First-principles data

- SnGe3O8 (Immm), electrons: PBEsol on HSE06 bands transport effective mass along the a axis at 300 K 0.22 mₑ, conductivity effective mass m*$_{b}$ (300 K) 0.27 mₑ, inertial (conductivity) effective mass parallel to c at 300 K 0.30 mₑ
- rhombohedral LiNbO$_{3}$ (R3c), hole transport: PBEsol on HSE06 bands+SOC (remark: The power factor isn't converged with the carriers' mesh of wavevectors; At their thermal speed the carriers would travel less than 0.5 nm between collisions, so transport in bands, which the calculation assumes, doesn't hold) transport effective mass along the a axis at 300 K 2.5 mₑ, inertial (conductivity) effective mass parallel to c at 300 K 5.3 mₑ